Simulation summary

| Formula | Space group | Method | J_s [T] |
|---|---|---|---|
| CePaSe2 | R-3m | DFT-r2SCAN | 0.037 |
| Rb2PbCoO4 | I-4 | r2SCAN+U | 0.24 |
| CsKPuCl6 | Cc | r2SCAN+U | 0.16 |
| Sr6Ir5O15 | R32 | DFT-r2SCAN | 0.033 |